At the SevenNet-l3i5 (machine-learned potential) level, C54 TiSi2 (Fddd) shows a unit cell volume (Z = 8) of 340.1 Å³ and a volume per atom of 14.17 Å³.
According to PBE+D3(BJ), tetragonal ordered GaP$_{0.5}$Sb$_{0.5}$ (P-4m2, tetragonal) has a unit cell volume (8 atoms) of 195.3 Å³ and a volume per atom of 24.41 Å³.
At the SCAN level, tetragonal MoW$_2$ (P4/mmm, tetragonal) shows a unit cell volume of 93.80 Å³ and a number of formula units Z of 2.
At the rSCAN level, δ-WN (P-6m2) shows a unit cell volume of 20.30 Å³ and a number of atoms in the cell of 2.
At the r2SCAN level, triclinic ordered Ag$_2$Cd$_{0.5}$Hg$_{0.5}$SnS$_2$Se$_2$ (P1, triclinic) shows a unit cell volume (16 atoms) of 420.0 Å³ and a volume per atom of 26.25 Å³.
At the PET-MAD-S 1.6 (machine-learned potential) level, trigonal In$_3$NSb$_2$ (P3m1, trigonal) shows a unit cell volume of 166.7 Å³ and a number of formula units Z of 1.
According to SevenNet-0 (machine-learned potential), monoclinic ordered Ge$_{1.5}$Si$_{1.5}$N$_4$ (C2, monoclinic) has a unit cell volume of 297.4 Å³, a number of atoms in the cell of 28 and a volume per atom of 10.62 Å³.
According to rev-vdW-DF2, orthorhombic iodine(V) fluoride (Cmc2$_1$, orthorhombic) (remark: doubtful: two programs disagree under rev-vdW-DF2) has a unit cell volume of 399.8 Å³ and a number of formula units Z of 4.
According to r2SCAN+D3(BJ)-ATM, tetragonal AlGaSrTe$_4$ (P4/nbm, tetragonal) has a unit cell volume (Z = 2) of 459.8 Å³.
At the r2SCAN+SOC level, rhombohedral S$_2$Sc$_3$ (R-3m, rhombohedral) shows a unit cell volume (hexagonal axes, 15 atoms) of 294.0 Å³.
According to PBEsol, tetragonal CaCuOTe (P4/nmm, tetragonal) has a unit cell volume of 176.9 Å³ and a number of formula units Z of 2.
At the rev-vdW-DF2 level, monoclinic Mg$_2$O$_4$S (P2/c, monoclinic) shows a unit cell volume (14 atoms) of 215.4 Å³ and a volume per atom of 15.39 Å³.
According to PET-OMat-S (machine-learned potential), FeSi-type manganese silicide has a unit cell volume (Z = 4) of 92.46 Å³.
At the PBEsol level, tetragonal Mo$_2$TaTi$_2$W (P4/mmm, tetragonal) shows a unit cell volume of 94.30 Å³ and a number of atoms in the cell of 6.
According to PET-OMat-S (machine-learned potential), orthorhombic AgI$_4$Li$_3$ (Amm2, orthorhombic) has a unit cell volume of 545.9 Å³ and a number of atoms in the cell of 16.
According to r2SCAN, anatase hafnium dioxide has a unit cell volume of 168.1 Å³ and a number of atoms in the cell of 12.
According to GFN1-xTB (tight binding), SnSiGe2 (I212121) has a unit cell volume of 406.6 Å³ and a number of atoms in the cell of 16.
According to PET-MAD-S 1.6+D3(BJ) (machine-learned potential), tetragonal Ga$_8$N$_3$P$_5$ (I-4m2, tetragonal) has a unit cell volume of 525.4 Å³ and a number of atoms in the cell of 32.
At the r2SCAN level, tetragonal Co$_2$Pd (I4/mmm, tetragonal) shows a unit cell volume (6 atoms) of 73.98 Å³.
According to PBE0, tetragonal AgMoNbO$_6$ (P-42$_1$m, tetragonal) has a unit cell volume (18 atoms) of 230.2 Å³ and a volume per atom of 12.79 Å³.
According to MACE-MPA-0+D3(BJ) (machine-learned potential), CH5NO2 (Pc) has a unit cell volume of 162.3 Å³ and a number of atoms in the cell of 18.
According to r2SCAN, orthorhombic BCrNO (Pmc2$_1$, orthorhombic) has a unit cell volume (Z = 2) of 66.72 Å³.
At the rigid-ion Morse (force field) level, orthorhombic CoMgO$_2$ (Pmn2$_1$, orthorhombic) (remark: not the ground state) shows a unit cell volume of 96.17 Å³ and a number of formula units Z of 2.
At the HSEsol level, tetragonal SSiY$_2$ (P4/mmm, tetragonal) shows a unit cell volume (4 atoms) of 89.54 Å³.